Within r²SCAN, KLi2Cu2As2 (space group R-3m) is found to have a Cu 3d PDOS at E$_F$ (states/eV/Cu atom) of 0.14, an As 4s PDOS at E$_F$ (states/eV/As atom) of 0.014 and an As 4p PDOS at E$_F$ (states/eV/As atom) of 0.34.
beta-TeO$_3$ was studied in r²SCAN, where its Fröhlich-model mass m* of valence-band holes equals 4.9 m0 and its Frohlich mass (electron) equals 0.53 m0.
Within r²SCAN, Zr2Mo3Ir (space group R-3m) (+3% shear strain between [11-20] and [1-100]) is found to have an average nearest-neighbor distance ⟨d$_{NN}$⟩ of 2.746 angstrom, a min. Zr–1NN distance of 3.009 angstrom and a d$_{max}$ from Zr to its first coordination shell of 3.452 angstrom.
Within r2SCAN+U, FeF$_3$ (space group P6/mmm, No. 191) is found to have a hole eff. mass (ab plane) of 4.2 m0 and an effective hole mass along the crystallographic c axis of 6.5 m0.
The neutral point defect V$_\text{Se}$ (next to 1 Ta and 2 Zr) in a sheet of HfZrTa$_2$Se$_8$ (36-atom supercell, elemental reference states) was studied in MACE-MPA-0 (machine-learned potential) (remark: doubtful), where its E$_{form}$ equals 2.6 eV.
The (100) surface of Ag7Cu (space group Cmmm) (15.5 Å film) was studied in r²SCAN, where its mean density of states in a window of roughly ±0.2 eV centred on E$_F$ equals 0.252 states/eV per atom.
Within r2SCAN+rVV10, Ba$_8$PdPt$_3$ (space group R-3m, No. 166) is found to have an average QTAIM atomic volume of Ba of 44.9 Å³, an average QTAIM atomic volume of Pd of 43.0 Å³ and an average QTAIM atomic volume of Pt of 43.8 Å³.
Within r²SCAN, danburite (CaSi$_2$B$_2$O$_8$) (for T = 300 K) is found to have a 50% thermal conductivity accumulation frequency of 80 cm^-1 and a 90% thermal conductivity accumulation frequency of 268 cm^-1.